Computed values

1. c-BN, +2.4% axial strain in the [110] direction: LDA direction-averaged hole mass mh (harmonic mean) 0.556 m_0, energy difference ΔE with respect to the unstrained lattice 9.167 meV per atom, σ (uniaxial, tension positive) 20.82 GPa
2. trigonal FeNbTe2 [#156], double counting: fixed, kelvin: 600: PBEsol+DMFT at 600 K with a fixed double counting, paramagnetic PM-state E_gap (DMFT) 0.0 eV, DMFT quasiparticle mass enhancement m*/mb 1.8, Sommerfeld parameter γ per f.u. in dynamical mean-field theory (DMFT) 21.3 mJ/(mol K²), largest persistent on-site moment along one axis in the paramagnetic DMFT solution 0.8 μ_B, largest instantaneous local magnetic moment along one axis from DMFT 1.87 μ_B
3. B1 LiF: r²SCAN density ρ 2.71 g/cc, formation energy ΔEcp relative to the most competing phases -764 meV per atom, cohesion energy 4.40 eV atom⁻¹; vs measured: density = 2.64 g/cm³ (NaCl type), cohesive energy = 4.39 eV per atom (NaCl structure)
4. NaNCO [R3m]: GGA-PBEsol (remark: without LO-TO splitting) highest optical phonon frequency at Γ 2268 cm⁻¹
5. rhombohedral BiSbSeTe2 [#160], 2D sheet, thickness of 2 layers: PBE+D3(BJ) energy of cleavage 0.49 J/m^2
6. Li2BeH4 [I41/a]: DD-RSH-CAM calculated energy by which the lowest direct gap exceeds the band gap with the DD-RSH-CAM functional 0.86 eV
7. anticotunnite Cs2Se: r²SCAN magnetization M 0.00 Bohr magnetons per atom
8. orthorhombic InGa2PAs2 [#44]: r2SCAN+rVV10 (remark: doubtful: it includes the strain energy of another functional's geometry) energy relative to the composition-weighted average of Ga3PAs2 and In3PAs2 in their Imm2 forms 7.614 meV per atom
9. Cu3BrCl2 [I4/mmm]: HSE calculated minimum vertical gap between the valence and conduction bands 3.41 eV
10. orthorhombic RhSi [#62]: r²SCAN magnetization M 0.00 Bohr magnetons per atom
11. MgBeAlCl7 [R3]: LDA TD-DFT optical penetration depth δp at λ = 30.4 nm 435.1 nm, TD-DFT optical penetration depth δp at λ = 58.4 nm 15.7 nm, reflectance at a wavelength of 30.4 nm from time-dependent density functional theory 0.19 %, reflectance at a wavelength of 58.4 nm from time-dependent density functional theory 5.0 %, attenuation length at λ = 30.4 nm normalized to its value at λ = 58.4 nm 27.8
12. HfWTiC3 [P3m1], on the lattice of HfWVC3: GGA-PBE mean density of states in a window of roughly ±0.2 eV centred on EF 0.251 states/eV per atom
13. CsSiPTe [C2]: r2SCAN+rVV10 pressure derivative of the average refractive index (dn/dP) 93.43 10⁻³ per GPa, maximum stress-optic coefficient 106 per TPa, maximum M2 (longitudinal acoustic mode) 351.94 10⁻¹⁵ s³/kg, maximum Brillouin figure of merit n⁷p²/(ρv) 4296.1 10⁻⁹ m² s/kg
14. In2ScN3 [P-3m1]: PET-OMat-S (machine-learned potential) isotropic shear modulus μ (Hill approximation) 95.92 GPa, isotropic Young's modulus in the Voigt–Reuss–Hill (VRH) scheme 242.6 GPa, elastic stiffness c11 327.7 GPa, elastic stiffness c12 107.6 GPa, elastic stiffness c13 89.17 GPa, elastic stiffness c33 318.9 GPa
15. cubic Ti2OsRh [#225]: isotropic Eliashberg theory in PBEsol superconducting critical temperature Tc from the isotropic Eliashberg equations 3.6 K
16. Cu3Au-type ZrIr3: GGA-PBE mean density of states in a window of roughly ±0.2 eV centred on EF 0.710 states/eV per atom, Fermi-surface average of vF 4.990 10⁵ m/s
17. orthorhombic InGaAsSb [#25], (100) plane strained biaxially by -1.2%: PET-MAD-S 1.6 (machine-learned potential) energy difference ΔE with respect to the unstrained lattice 2.874 meV per atom, mean in-plane normal stress in the tension-positive convention -1.331 GPa
18. orthorhombic BaCr2H6 [#65]: r²SCAN ΔEf -0.28 eV atom⁻¹
19. hexagonal HfNiBe [#187], wavelength: 1064, thickness: 10: r²SCAN minimum principal-axis plasma energy ħω_p,min 5.14 eV, R at 1064 nm 80 %, Q_LSP (−ε′/ε″) at 1064 nm 0.96, CIELAB lightness 77, a* (CIE 1976 L*a*b*) -2, CIELAB yellow-blue coordinate b* 6
20. tetragonal HfTaNbN3 [#107]: MACE-MPA-0 (machine-learned potential) frequency of the lowest Γ-point optical mode (negative values denote imaginary frequencies) 81.76 cm⁻¹
21. Sr2AlSbO6 [R3]: HSE calculated minimum vertical gap between the valence and conduction bands 5.59 eV, density ρ 5.21 g/cc, formation energy ΔEcp relative to the most competing phases 93 meV per atom
22. 600 nm Ga19In17N36 layer (doping level 1E17/cm³) containing C impurities: VASP (PBE+U) energy of the defect level above the VB edge 0.7989 eV, PCE 10.8 %
23. orthorhombic ThCrH8 [#38]: r²SCAN site magnetic moment (max.) 1.31 μ_B, μ0M 0.30 T, absolute value of the spin polarization at EF 7 %, min(E_non-FM) − EFM 17.1 meV per magnetic atom
24. orthorhombic SnGeTe2 [#31]: rev-vdW-DF2 magnetization M 0.00 Bohr magnetons per atom
25. Ba2InO2N [Cmc21]: r2SCAN+rVV10 ΔEf -1.77 eV atom⁻¹
26. AlBNAs [R3m]: LAK ΔEf -0.63 eV atom⁻¹
27. lithium-doped CuBr with a dopant concentration of 10^16 cm⁻³, grown at 350 °C and anion share 0.69: VASP (PBEsol with hybrid band edges) log₁₀(p/cm⁻³) 16.04, acceptor level measured from the valence-band edge 0.238 eV, decimal logarithm of the compensation charge density in cm⁻³ 20.02, supersaturation of the dopant -0.751 eV
28. monoclinic Ra2Pb(BO3)2 [#12]: r²SCAN electronic dielectric permittivity εel (r2SCAN meta-GGA) 3.69
29. cubic NaPd [#227]: MACE-MPA-0 (machine-learned potential) V/N 18.7 Å^3/atom
30. triclinic H5As3O10 [#2], 2D sheet, 1-layer-thick film: rev-vdW-DF2 energy of cleavage 0.55 J/m^2
31. TlThF5 [P-1]: r²SCAN V/N 17.0 Å^3/atom
32. tetragonal Er2Mg3 [#139], treated as non-magnetic: GGA-PBE density ρ 5.20 g/cc, D(EF) 0.47 per eV per atom